Computed values

## ε-Ti₂N
r2SCAN results
average linear CTE at 1000 K: 7.7 ppm/°C
average linear CTE at 1300 K: 7.9 ppm/°C

## Sr2LuOsO6 [P21/c]
r2SCAN results
largest local spin moment inside an integration sphere: 1.36 Bohr magnetons
average spin splitting in the highest 1 eV of occupied states: 0.011 eV
avg. spin splitting (CBM to CBM + 1 eV): 0.009 eV
total energy of the lowest non-AM ordering minus that of the lowest AM ordering: -1.2 meV per magnetic atom